rhombohedral Bi2Te2S(0001) covered by cubic GaP(110) by r2SCAN+rVV10 with HSE06 band edges -> VBO (GaP − Bi2Te2S) -0.101 eV, CBO (GaP − Bi2Te2S) 1.88 eV
I4/mmm K2HgO2(110) on I41/amd TiO2(101), fit 3 by r2SCAN+rVV10 with HSE06 band edges -> VBO (K2HgO2 − TiO2) 0.607 eV, CBO (K2HgO2 − TiO2) 0.302 eV
orthorhombic La3TaO7(100) covered by orthorhombic perovskite NaMgF3(101) by r2SCAN+rVV10 with HSE06 band edges -> VBO (NaMgF3 − La3TaO7) -3.27 eV, CBO (NaMgF3 − La3TaO7) 1.41 eV
P63mc PbI2(0001) [4H polytype] on P42/mnm MgF2(101), fit 2 by r2SCAN+rVV10 with HSE06 band edges -> VBO (PbI2 − MgF2) 3.94 eV, CBO (PbI2 − MgF2) -3.49 eV
rhombohedral CaPtF6(01-12) covered by orthorhombic FeP2(001) by r2SCAN+rVV10 with HSE06 band edges -> VBO (FeP2 − CaPtF6) 2.76 eV, CBO (FeP2 − CaPtF6) -0.27 eV
hexagonal BeO(10-10) covered by monoclinic Al2O3(100) by r2SCAN+rVV10 with HSE06 band edges -> VBO (Al2O3 − BeO) 1.17 eV, CBO (Al2O3 − BeO) -1.79 eV
F-43m CuBr(110) on F-43m BeTe(110) by r2SCAN+rVV10 with dielectric-dependent hybrid r2SCAN band edges (remark: not checked against measurements) -> VBO (CuBr − BeTe) -0.77 eV, CBO (CuBr − BeTe) -0.82 eV
tetragonal AlGaAs2(100) [zincblende (110)] covered by cubic K2O(111) by r2SCAN+rVV10 with HSE06 band edges -> VBO (K2O − AlGaAs2) 0.586 eV, CBO (K2O − AlGaAs2) 2.05 eV
rhombohedral ZnPdF6(11-20) covered by PbFCl-type NdSF(001) by r2SCAN+rVV10 with HSE06 band edges (remark: 4f levels left out) -> VBO (NdSF − ZnPdF6) 2.76 eV, CBO (NdSF − ZnPdF6) 0.91 eV
orthorhombic Rh2O3(010) covered by bixbyite Gd2O3(110) by r2SCAN+rVV10 with HSE06 band edges (remark: 4f levels left out) -> VBO (Gd2O3 − Rh2O3) -0.82 eV, CBO (Gd2O3 − Rh2O3) 2.01 eV
tetragonal Ba3SiO5(112) covered by cubic ZnTe(110) by r2SCAN+rVV10 with HSE06 band edges -> VBO (ZnTe − Ba3SiO5) -0.207 eV, CBO (ZnTe − Ba3SiO5) -3.11 eV
cubic InP(110) covered by rhombohedral LiCoO2(10-14) by r2SCAN+rVV10 with HSE06 band edges -> VBO (LiCoO2 − InP) -0.977 eV, CBO (LiCoO2 − InP) 1.89 eV
Fm-3m MgS(100) on Pnma Nd2S3(100) by r2SCAN+rVV10 with HSE06 band edges (remark: 4f levels left out) -> VBO (MgS − Nd2S3) 0.30 eV, CBO (MgS − Nd2S3) 2.71 eV
tetragonal HgCdTe2(100) [zincblende (110)] covered by cubic CdS(110) by r2SCAN+rVV10 with HSE06 band edges -> VBO (CdS − HgCdTe2) -1.01 eV, CBO (CdS − HgCdTe2) 0.67 eV
cubic SrTiO3(110) covered by orthorhombic MoO3(100) by r2SCAN+rVV10 with HSE06 band edges -> VBO (MoO3 − SrTiO3) -2.14 eV, CBO (MoO3 − SrTiO3) -2.27 eV
t-ZrO2(001) covered by orthorhombic GeF2(100) by r2SCAN+rVV10 with HSE06 band edges -> VBO (GeF2 − ZrO2) 2.30 eV, CBO (GeF2 − ZrO2) 1.75 eV
B1 MgO(100) covered by tetragonal SnO(001) by r2SCAN+rVV10 with HSE06 band edges -> VBO (SnO − MgO) 1.91 eV, CBO (SnO − MgO) -4.54 eV
orthorhombic Rb2PtS2(011) covered by orthorhombic AlGaN2(010) [wurtzite (10-10)] by r2SCAN+rVV10 with HSE06 band edges -> VBO (AlGaN2 − Rb2PtS2) -1.70 eV, CBO (AlGaN2 − Rb2PtS2) 0.28 eV
hexagonal ZnO(0001)A covered by orthorhombic Ca3SiO(110) by r2SCAN+rVV10 with HSE06 band edges -> VBO (Ca3SiO − ZnO) 2.65 eV, CBO (Ca3SiO − ZnO) 0.678 eV
orthorhombic LaFeO3(100) covered by rhombohedral BaTiO3(11-20) by r2SCAN+rVV10 with HSE06 band edges -> VBO (BaTiO3 − LaFeO3) -1.10 eV, CBO (BaTiO3 − LaFeO3) -1.09 eV
trigonal La2O3(0001) covered by cubic KZnF3(100) by r2SCAN+rVV10 with HSE06 band edges -> VBO (KZnF3 − La2O3) -2.17 eV, CBO (KZnF3 − La2O3) -1.07 eV
Fm-3m BaF2(110) on Imma Zn2SnO4(100) [spinel (110)] by r2SCAN+rVV10 with HSE06 band edges -> VBO (BaF2 − Zn2SnO4) -3.21 eV, CBO (BaF2 − Zn2SnO4) 2.81 eV
tetragonal InGaAs2(100) [zincblende (110)] covered by orthorhombic perovskite BaPbO3(001) by r2SCAN+rVV10 with HSE06 band edges -> VBO (BaPbO3 − InGaAs2) -1.34 eV, CBO (BaPbO3 − InGaAs2) -1.38 eV
cubic Co3O4(110) covered by cubic Cu3NbSe4(110) by r2SCAN+rVV10 with HSE06 band edges -> VBO (Cu3NbSe4 − Co3O4) 1.18 eV, CBO (Cu3NbSe4 − Co3O4) 0.123 eV